DFT results

Q: What does LDA give for lithium tantalate (LiTaO3) in P4/mbm, tetragonal?
A: The unit-cell volume (10 atoms) is 110.7 Å³.

Q: What does r2SCAN+U+rVV10 give for K2WOCl5 in I4mm, tetragonal?
A: The unit-cell volume is 445.7 Å³, the number of formula units Z is 2 and the volume per atom is 24.76 Å³.

Q: What does r2SCAN give for ZrNi2Ge in P6_3/mmc, hexagonal?
A: The unit-cell volume (8 atoms) is 113.9 Å³ and the volume per atom is 14.24 Å³.

Task: estimate the r2SCAN+rVV10 result for ordered Sb2Te0.5Se2.5 in P2_1/c, monoclinic.
Answer: unit-cell volume 1179 Å³ and number of atoms in the cell 40

Task: estimate the HSE06 result for titanium dioxide (TiO2) in Pbcn, orthorhombic.
Answer: unit-cell volume 739.4 Å³, number of formula units Z 24 and volume per atom 10.27 Å³

Q: What does PET-OMat-S (machine-learned potential) give for MgGa6Al in P4/mmm, tetragonal?
A: The unit-cell volume (8 atoms) is 148.3 Å³ and the volume per atom is 18.53 Å³.

Task: estimate the PET-OMat-S (machine-learned potential) result for Ti4Nb2Ni9 in Cm.
Answer: unit-cell volume 393.5 Å³, number of formula units Z 2 and volume per atom 13.12 Å³

Q: What does rev-vdW-DF2 give for Pb3As2 in R-3m, rhombohedral?
A: The unit-cell volume (hexagonal axes, Z = 3) is 439.5 Å³.

Q: What does HSEsol give for Bi7Al16TaSe32 in I4, tetragonal?
A: The unit-cell volume (Z = 2) is 3044 Å³.

Task: estimate the rev-vdW-DF2 result for tetragonal bismuth chloride oxide in P4/nmm, tetragonal.
Answer: unit-cell volume (Z = 2) 113.2 Å³

Q: What does PBEsol give for NbAlC2 in P4/mmm?
A: The unit-cell volume (Z = 1) is 41.57 Å³.

Task: estimate the PBE+U result for CaCoMnO5 in P-1, triclinic.
Answer: unit-cell volume (Z = 2) 188.5 Å³ and volume per atom 11.78 Å³

Q: What does rVV10 give for W2TaSe4Te2 in P3m1, trigonal?
A: The unit-cell volume is 216.7 Å³ and the number of atoms in the cell is 9.

Q: What does PBEsol give for Ag3VS4 in P-43m, cubic?
A: The unit-cell volume (8 atoms) is 201.5 Å³.

Q: What does PET-MAD-S 1.6 (machine-learned potential) give for KAgO in I4/mmm, tetragonal?
A: The unit-cell volume is 528.0 Å³ and the number of formula units Z is 8.

Q: What does MS2 give for SrAuP in P-6m2?
A: The unit-cell volume is 69.74 Å³, the number of atoms in the cell is 3 and the volume per atom is 23.25 Å³.